Computed values

With revPBE, we obtain for rock-salt ZrN [Fm-3m] a unit cell volume of 98.30 Å³ and a number of formula units Z of 4.
With r2SCAN, we obtain for Ge2SnSiO8 [P1] a unit cell volume of 371.9 Å³ and a number of formula units Z of 2.
With GFN1-xTB (tight binding), we obtain for Ge9Si2C [P3m1] a unit cell volume (12 atoms) of 264.5 Å³.
Calculations on PdNiSi2 [P21/m] with r2SCAN yield a unit cell volume (Z = 2) of 107.1 Å³.
With PBEsol, we obtain for wurtzite ZnO [P63mc] a unit cell volume (Z = 2) of 47.07 Å³.
Calculations on Ag2LuBiTe4 [P2/m] with AM05 yield a unit cell volume (8 atoms) of 222.2 Å³.
With rev-vdW-DF2, we obtain for Nb3Br8 [R-3m] a unit cell volume (hexagonal axes, 66 atoms) of 1686 Å³ and a volume per atom of 25.55 Å³.
With vdW-DF3-opt2, we obtain for Cd2Sn2S3Te [Amm2] a unit cell volume of 388.7 Å³ and a number of formula units Z of 2.
Calculations on RbTlBa2Br6 [R3] with WC yield a unit cell volume (hexagonal axes, Z = 3) of 1274 Å³.
Calculations on ScGaN2 [P3m1] with PBE yield a unit cell volume of 52.90 Å³ and a number of formula units Z of 1.
Calculations on K2TaNbO6 [P4/mmm] with PBEsol yield a unit cell volume (10 atoms) of 126.1 Å³.
Calculations on BiCoGeO5 [P-1] with r²SCAN+U+rVV10 yield a unit cell volume of 211.8 Å³ and a number of atoms in the cell of 16.